Computed values

| compound | space group | functional | unit cell volume (Z = 4) [Å³] |
|---|---|---|---|
| Co1 Ta1 Te2 | No. 14 | rev-vdW-DF2 | 357.4 |